Calculated properties

Task: estimate the r2SCAN meta-GGA result for Nb1 O5 V1 (Pnma, no. 62).
Answer: bulk modulus 115 GPa